Task: estimate the DFT (r2SCAN) result for rhombohedral ZrMgO3 in R3c, No. 161.
Answer: crystal density 4.73 g/cm³ and cohesive energy 6.57 eV/atom

Q: What does r²SCAN+U give for rhombohedral CrFe3Zn2O8 in R-3m, No. 166?
A: The crystal density is 5.33 g/cm³ and the E_compound − E_competing phases is 0 meV per atom.

Q: What does DFT (r2SCAN) give for monoclinic ZrCaGe2O7 in C2, No. 5?
A: The crystal density is 4.37 g/cm³, the E_compound − E_competing phases is 5 meV per atom and the cohesive energy is 5.90 eV/atom.

Task: estimate the DFT (r2SCAN) result for TbNi2Sb2 in P4/nmm.
Answer: crystal density 9.01 g/cm³

Q: What does DFT (r2SCAN) give for SrIrIn5 in P4/mmm?
A: The crystal density is 8.28 g/cm³, the E_compound − E_competing phases is 27 meV per atom, the cohesive energy is 3.38 eV/atom and the D(EF) is 0.30 per eV per atom.

As measured, MnTe2 (Pa-3) has a density of 6.15 g/cm³ (from lattice constant).
Task: estimate the rev-vdW-DF2 result for rhombohedral MnTe2 in R-3m, No. 166.
Answer: crystal density 6.787 g/cm³, mean nearest-neighbor separation 2.664 Å, a-axis length 3.766 Å, unit cell dimension c 37.07 Å and average nearest-neighbor distance at the 3-coordinate Te site 2.666 Å

Task: estimate the DFT (r2SCAN) result for amorphous Zr76W24 (remark: a learned potential made the glass).
Answer: mass per unit volume 8.782 g/cm³, average CN 12.413, mean bond length ⟨d⟩ 3.125 Å and formation energy per atom 0.186 eV/atom

Task: estimate the DFT (r2SCAN) result for tetragonal Pt4CaSb2 in P4_2/mnm, No. 136.
Answer: crystal density 12.9 g/cm³

Q: What does DFT (r2SCAN) give for tetragonal CsBrO4 in I4_1/amd, No. 141?
A: The crystal density is 3.78 g/cm³.

Q: What does DFT (r2SCAN) give for triclinic RuSi4P4 in P1, No. 1?
A: The crystal density is 3.70 g/cm³, the E_compound − E_competing phases is -76 meV per atom and the cohesive energy is 4.69 eV/atom.

Task: estimate the DFT (r2SCAN) result for cubic InNbNi2 in Fm-3m, No. 225.
Answer: crystal density 9.33 g/cm³, E_compound − E_competing phases 51 meV per atom, cohesive energy 4.74 eV/atom and D(EF) 0.54 per eV per atom

Task: estimate the a learned potential result for amorphous 81.7SiO2–13.6Y2O3–4.7La2O3 (mol%).
Answer: density (d) 3.250 g/cm³, number density of atoms 69.160 atoms/nm³ and average cation coordination number 4.789

Task: estimate the r²SCAN+rVV10 result for Ga3SbAs2 in Imm2.
Answer: crystal density 5.46 g/cm³ and cohesive energy 3.34 eV/atom

Task: estimate the r²SCAN+rVV10 result for amorphous Sb11Se89.
Answer: volumetric mass density 4.50 g/cm³

Task: estimate the DFT (r2SCAN) result for monoclinic LuLa3SrSi3O13 in P2_1, No. 4.
Answer: crystal density 5.69 g/cm³, E_compound − E_competing phases 10 meV per atom and cohesive energy 6.83 eV/atom

Task: estimate the DFT (r2SCAN) result for tetragonal GaIn6 in P4/mmm, No. 123.
Answer: crystal density 6.95 g/cm³, cohesive energy 2.44 eV/atom and D(EF) 0.44 per eV per atom